We ran DFT-r2SCAN on CaYNiS$_{3}$ (Cmcm) and found that its magnetic moment per atom is 0.17 μB per atom.
We ran r²SCAN+rVV10 on BaCdBi2 (I4/mmm) and found that its incompressibility is 36 GPa.
We ran PET-MAD-S 1.6 (machine-learned potential) on ordered Bi$_{2}$S$_{0.5}$Se$_{2.5}$ (C2/m) and found that its lowest zone-center optical phonon frequency (negative if imaginary) is -32.54 cm-1.
We ran r²SCAN+U on CuRuTaO6 (Pc) and found that its average Bader volume of Cu is 8.8 Å³, its average Bader volume of Ru is 9.8 Å³, its average Bader volume of Ta is 9.1 Å³ and its average Bader volume of O is 11.9 Å³.